Li3CuS2 in Ibam, (112) slab
functional: r²SCAN+rVV10
surface formation energy: 0.63 J/m²

Fe3AlGe in R-3m, (10-11) surface, 12.6 Å film
functional: DFT (PBEsol)
surface formation energy: 2.12 J/m²

Y2SnC in P6_3/mmc, (11-20) slab, 3.6 Å film
functional: hybrid DFT (HSE06)
remark: doubtful: it includes the strain energy of another functional's geometry
surface formation energy: 1.00 J/m²

K3Zr(SO4)F5·H2O in P21/c, (010) surface, ending in O (out of SO2) over H, O, SO (out of SO2), H, O, O, 2 K, F, K, ZrF2, F, F, F, F, ZrF2, K, F, 2 K, O, O, H and SO2
functional: DFT (r2SCAN)
surface formation energy: 0.27 J/m²

HfMn3 in P3m1, (11-22) slab
functional: DFT (r2SCAN)
surface formation energy: 1.99 J/m²

LaCoAs2 in P4/nmm, (001) surface
functional: DFT (r2SCAN)
surface formation energy: 1.39 J/m²

Ba2ZnO3 in C2/c, (10-1) slab
functional: r²SCAN+rVV10
surface formation energy: 0.79 J/m²

FeRh6B3 in Cm, (110) slab
functional: DFT (r2SCAN)
surface formation energy: 2.10 J/m²

Pt2Pd3Cu in P4/mmm, (110) surface, 5.8 Å film
functional: DFT (PBEsol)
surface formation energy: 2.05 J/m²

Cu4TiTe4 in P-43m, (100) surface
functional: r²SCAN+rVV10
surface formation energy: 0.48 J/m²

Sc2CrC3 in Pbam, (131) slab, top layer C, then CrC2
functional: DFT (r2SCAN)
surface formation energy: 1.86 J/m²

PtSbTe in P2_13, (001) slab, 13.1 Å film
functional: rMS-RPBEl
remark: doubtful: it includes the strain energy of another functional's geometry
surface formation energy: 0.38 J/m²

hexagonal K3Bi in P6_3/mmc, (20-21) slab
functional: r²SCAN+rVV10
remark: may be polar
surface formation energy: 0.33 J/m²

Y3InO6 in R-3, (0001) slab
functional: DFT (r2SCAN)
surface formation energy: 1.45 J/m²

TaSi in P2_13, (001) slab, 5.0 Å film
functional: DFT (PBEsol)
surface formation energy: 2.38 J/m²

Ag2InGaO4 in P-3m1, (10-10) slab, top layer AgO2, then InGa
functional: DFT (r2SCAN)
surface formation energy: 0.63 J/m²